{"formula": "monoclinic Ag₅Se₂F₂", "sg": "C2/m", "xc": "DFT-r2SCAN", "absorption of a small sphere in water (400 to 700 nm) [μm²/μm³]": 7.2, "absorption of a small sphere in water (700 to 1350 nm) [μm²/μm³]": 11}
{"formula": "cubic Ba₂AlSbO₆", "sg": "Fm3̄m", "case": "T/K = 300", "xc": "DFT-r2SCAN", "median free path (heat carriers) [nm]": 60, "median speed (heat carriers) [km/s]": 3.7, "median lifetime (heat carriers) [ps]": 12}
{"formula": "trigonal Gd₂TeS₂", "sg": "P3̄m1", "xc": "r2SCAN+rVV10 shifted to the HSE06 gap", "refractive index at 589 nm (across c)": 2.91, "refractive index at 589 nm (along c)": 2.86}
{"formula": "YCo2RuGa4", "sg": "R-3m", "xc": "DFT-r2SCAN", "plasma frequency [eV]": 2.82, "rms Fermi velocity [×10⁵ m/s]": 3.43, "resistivity times mean free path [×10⁻¹⁶ Ω m²]": 22.5, "lowest plasma frequency [eV]": 1.58, "highest plasma frequency [eV]": 3.27, "resistivity times mean free path along best axis [×10⁻¹⁶ Ω m²]": 17.1}
{"formula": "tetragonal barium tritelluride", "sg": "P4̄2₁m", "xc": "r2SCAN+rVV10", "vibrational free energy (50 K) [meV/atom]": 14, "vibrational free energy (100 K) [meV/atom]": 4, "vibrational free energy (200 K) [meV/atom]": -30, "vibrational free energy (298 K) [meV/atom]": -76, "vibrational free energy (600 K) [meV/atom]": -263, "vibrational free energy (1000 K) [meV/atom]": -570}
{"formula": "orthorhombic Bi₃InO₇", "sg": "C222₁", "xc": "r2SCAN+SOC", "remark": "The undoped crystal's own electrons and holes change the coefficient by 10 μV/K or more up to 10¹⁹ per cm³ at 300 K, up to 10²⁰ at 600 K and up to 10²¹ at 900 K, and the second set's often at heavier doping and lower temperature too. Those values, of which some even have their sign reversed, hang on the gap, and on giving electrons and holes the same relaxation time. r2SCAN usually makes a gap too narrow. HSE06 gives these bands a gap of 0.39 eV", "undoped conductivity over relaxation time (c, 300 K) [×10¹⁸ per Ω m s]": 0.088, "undoped conductivity over relaxation time (c, 600 K) [×10¹⁸ per Ω m s]": 2.2, "undoped conductivity over relaxation time (c, 900 K) [×10¹⁸ per Ω m s]": 7.0}
{"formula": "cubic GaSb(100) on tetragonal CdSnAs₂(100), lattice match 3", "xc": "r2SCAN+rVV10", "shortest distance across [Å]": 2.43}
{"formula": "monoclinic HfSn₃S₆Se₂", "sg": "Pm", "case": "neutral sulfur vacancy defect (v_S) (site 5 of 6), simulation box of 24 atoms", "xc": "HISS", "theoretical widest gap near the Fermi level [eV]": 1.327, "theoretical gap between filled and empty levels [eV]": 1.327}
{"formula": "triclinic tungsten oxytetrafluoride", "sg": "P1̄", "xc": "optB86b-vdW", "lattice constant a [Å]": 5.067, "lattice constant b [Å]": 8.641, "lattice constant c [Å]": 8.669, "cell angle α [degrees]": 112.50, "cell angle β [degrees]": 93.76, "cell angle γ [degrees]": 93.92}
{"formula": "cubic Tm₂CdS₄", "sg": "Fd3̄m", "xc": "DFT-r2SCAN", "mean phonon frequency (Tm) [cm-1]": 105, "mean phonon frequency (Cd) [cm-1]": 100, "mean phonon frequency (S) [cm-1]": 240}
{"formula": "Mg3Rh2Ga2", "sg": "R-3m", "xc": "DFT-r2SCAN", "mean interband ε2 from 800 to 2500 nm": 23}
{"formula": "TiTaC2", "sg": "P4/mmm", "xc": "DFT-r2SCAN", "volume [Å³ per atom]": 10.7}
{"formula": "tetragonal Co₃Pt", "sg": "I4/mmm", "case": "uniaxial strain ε = -1.5% along [001]", "xc": "DFT-r2SCAN", "density of states within about 0.2 eV of the Fermi level [states/eV per atom]": 0.899, "spin polarisation near the Fermi level [%]": -70.43, "largest spin moment on one atom [μB]": 2.006}
{"formula": "orthorhombic K₂AuP", "sg": "Cmcm", "case": "barium on the potassium site (Ba_K)", "xc": "r2SCAN+rVV10 with HSE06 band edges", "transition level above valence band (+1/0) [eV]": 1.46, "transition level below conduction band (+1/0) [eV]": 0.03}
{"formula": "monoclinic CsVP₂S₇", "sg": "C2", "xc": "r2SCAN shifted to the HSE06 gap", "refractive index at long wavelengths": 2.14, "electronic permittivity": 4.57, "refractive index at 589 nm": 2.23, "birefringence at long wavelengths": 0.180, "birefringence at 589 nm": 0.238, "onset of direct absorption at 1 per μm [eV]": 2.51}
{"formula": "monoclinic Rb₃CdPu₂O₉", "sg": "Cm", "xc": "DFT-r2SCAN", "energy above hull [meV/atom]": 44, "cohesive energy [eV/atom]": 4.59, "density [g/cm³]": 7.05, "formation energy with spin-orbit coupling [eV/atom]": -2.306}